Calculated properties

| formula | space group | method | colour CIELAB (L*) | colour CIELAB (a*) | colour CIELAB (b*) | colour CIELAB (C*) |
|---|---|---|---|---|---|---|
| monoclinic Zr$_2$Al$_3$Si$_2$ | C2/m, monoclinic | r²SCAN | 77 | 1 | -1 | 1 |
| orthorhombic ScTaRu | Cmcm, orthorhombic | r²SCAN | 81 | -1 | 5 | 5 |
| tetragonal Ca$_2$Ni$_4$SnGe$_3$ | P-4m2, tetragonal | r²SCAN | 78 | 1 | 16 | 16 |
| tetragonal La$_2$ScPd$_4$Si$_3$ | P-4m2, tetragonal | r²SCAN | 73 | -1 | 4 | 4 |